Calculated properties

ZnO–CdZnO (Cd content 18.75%) heterointerface on a (10−10) Cd0.1875Zn0.8125O substrate
functional: HSE06 with spin–orbit coupling
conduction-band edge of Cd0.1875Zn0.8125O above that of ZnO: -0.366 eV
computed energy gap of ZnO: 2.36 eV
computed energy gap of Cd0.1875Zn0.8125O: 1.95 eV

goslarite (ZnSO4·7H2O)
functional: PBE+D3
modulus of elasticity in shear (isotropic): 12.3 GPa
isotropic Young's modulus: 32.2 GPa
isotropic Poisson's ratio: 0.312
single-crystal elastic constant C11: 41.8 GPa
single-crystal elastic constant C12: 22.7 GPa
single-crystal elastic constant C13: 22.3 GPa

Cd2SnBr6 in No. 12
functional: r2SCAN+rVV10 shifted to the HSE06 gap
principal refractive index at 589 nm (34° from a): 2.17
n (E ∥ b, λ = 589 nm): 2.22
refractive index at 44° from [001] at a wavelength of 589 nm: 2.26

LaTmO3 in Pnma, Mg on Tm's site
functional: r2SCAN with HSE06 band edges
full width at half maximum of the emission band at 300 K for electron capture at charge 0: 0.62 eV

AcPaNi2Si2 in No. 164
functional: DFT-r2SCAN
spectral position of the reflectivity minimum: 430 nm
reflectivity at the dip wavelength: 42 %

TaCl2F2 in Immm
functional: r2SCAN+rVV10
m*_DOS (electrons): 4.7 m_e
effective conduction band density of states (300 K): 2.6e+20 cm^-3
energy separation to the next conduction band: 0.36 eV
hole effective mass: 6.6 m_e
m_h* (DOS): 19 m_e
effective density of states in the valence band at 300 K: 2.1e+21 cm^-3

BaSnCuSe3 in P21/m, (010) surface, 8.3 Å film
functional: DFT-PBEsol
remark: doubtful: the cells may differ in a second way, such as a distortion that only some of them made, so their differences needn't come from the stated change
specific surface energy: 0.41 J/m2

Ba5P2 in No. 15
functional: r2SCAN+rVV10
plasma frequency ω_p: 1.05 eV
Fermi velocity v_F (rms): 1.76 ×10⁵ m/s
λ × ρ_0: 85.8 ×10⁻¹⁶ Ω m²
smallest intraband plasma frequency: 0.85 eV
maximum plasma energy ħω_p: 1.28 eV
ρ_0λ along the best axis: 63.4 ×10⁻¹⁶ Ω m²

YScS in No. 156
functional: DFT-r2SCAN
reflectance at 450 nm: 39 %
reflectance at 550 nm: 40 %
reflectance at 633 nm: 40 %
reflectance at 650 nm: 39 %

Hf2ZrCo9 in No. 166
functional: DFT (LDA)
remark: doubtful: it includes the strain energy of another functional's geometry
formation enthalpy: -0.38 eV/atom

double perovskite La2MnTiO6
functional: r2SCAN+U
largest phonon frequency in the Brillouin zone: 673 1/cm
phonon band center: 302 1/cm
Debye temperature from the mean phonon frequency: 580 K
widest gap in the phonon density of states: 43 1/cm
zero-point energy: 56.2 meV per atom
specific heat capacity at constant volume c_V (T = 298 K): 0.428 J/(g K)

Pb2PtO6 in Pnnm
functional: DFT-r2SCAN
⟨V_Bader⟩(Pb): 14.9 Å³
⟨V_Bader⟩(Pt): 12.4 Å³
⟨V_Bader⟩(O): 13.8 Å³

Y2NbRu5B2 in P4/mbm
functional: DFT-r2SCAN
imaginary part of the interband dielectric function at 3 eV: 23
imaginary part of the interband dielectric function at 5 eV: 11

CdS2O7 in P21/c
functional: DFT-r2SCAN
energy separation ΔE to the next valence band: 0.00 eV

PbMn7O12 in No. 204
functional: r2SCAN+U
imaginary part of the interband dielectric function at 3 eV: 2.2
imaginary part of the interband dielectric function at 5 eV: 7.7

SrRuO4 in I41/amd
functional: DFT-r2SCAN
rms vibrational amplitude of strontium in a direction perpendicular to c at 298 K: 0.112 Å
rms vibrational amplitude of ruthenium in a direction perpendicular to c at 298 K: 0.108 Å
rms vibrational amplitude of oxygen in a direction perpendicular to c at 298 K: 0.150 Å